| formula | symmetry | functional | result |
|---|---|---|---|
| Co2MoSi3 | P-4m2 | HSE06 hybrid DFT | conventional cell volume 78.92 Å³; number of formula units Z 1 |
| Ta2Os | I4/mmm | r2SCAN meta-GGA | conventional cell volume (6 atoms) 99.60 Å³ |
| C4H6S4 | P21/c | rVV10 | conventional cell volume (28 atoms) 353.5 Å³ |
| La3Sn | Cmcm | r2SCAN meta-GGA | conventional cell volume (Z = 4) 516.0 Å³ |